Task: estimate the r2SCANh result for TiMg<sub>4</sub>N<sub>4</sub> in Cmcm.
Answer: cell volume V (Z = 4) 434.5 Å³

Q: What does r2SCAN+D4 give for TiSbI3Cl4 in R-3?
A: The unit cell volume (hexagonal axes, 54 atoms) is 2000 Å³.

Task: estimate the DFT (PBEsol) result for CoMo<sub>3</sub>V<sub>4</sub> in P4/mmm.
Answer: volume of the conventional unit cell 107.8 Å³ and number of atoms in the cell 8

Task: estimate the DFT (r2SCAN) result for D024 Pd<sub>3</sub>Hf.
Answer: conventional cell volume 253.0 Å³ and number of atoms in the cell 16

Q: What does PET-OMat-S (machine-learned potential) give for AgZr<sub>2</sub> in I4/mmm?
A: The cell volume V is 129.1 Å³ and the number of atoms in the cell is 6.

Task: estimate the PET-OMat-S (machine-learned potential) result for CrMg6 in Fm-3m (remark: not the ground state).
Answer: unit-cell volume 636.6 Å³, number of formula units Z 4 and volume per atom 22.74 Å³

Q: What does r2SCAN+rVV10 give for TlSrBiCl6 in Imm2?
A: The unit cell volume is 511.4 Å³, the number of formula units Z is 2 and the volume per atom is 28.41 Å³.

Task: estimate the r2SCAN+D3(BJ)-ATM result for SnMgO<sub>2</sub> in P4/nmm.
Answer: volume of the unit cell 116.1 Å³, number of formula units Z 2 and volume per atom 14.51 Å³

Task: estimate the DFT (r2SCAN) result for ScZr3C3N in P4/mmm.
Answer: volume of the unit cell 101.6 Å³ and number of formula units Z 1

Q: What does DFT (r2SCAN) give for Cu<sub>2</sub>ScYO<sub>2</sub>Se<sub>2</sub> in P4mm?
A: The unit-cell volume is 125.0 Å³ and the number of atoms in the cell is 8.

Task: estimate the r2SCAN+rVV10 result for Pt<sub>5</sub>NbSi in P4/mmm.
Answer: cell volume V 107.9 Å³ and number of atoms in the cell 7

Q: What does hybrid DFT (HSE06) give for SnCa<sub>3</sub>Se<sub>4</sub> in Pm-3m?
A: The unit-cell volume is 212.6 Å³, the number of formula units Z is 1 and the volume per atom is 26.57 Å³.

Q: What does PBE+D3(BJ) give for Cs3BiCl6 in Fm-3m?
A: The unit cell volume (40 atoms) is 1671 Å³ and the volume per atom is 41.77 Å³.

Q: What does DFT (r2SCAN) give for Ba3HfSe5 in P4/ncc?
A: The cell volume V (36 atoms) is 1168 Å³.

Q: What does DFT (r2SCAN) give for In<sub>2</sub>Au in Fm-3m?
A: The cell volume V (12 atoms) is 284.3 Å³ and the volume per atom is 23.69 Å³.

Q: What does optB88-vdW give for C<sub>5</sub>H<sub>3</sub>I<sub>2</sub>N in Fmm2?
A: The unit-cell volume (44 atoms) is 699.4 Å³ and the volume per atom is 15.90 Å³.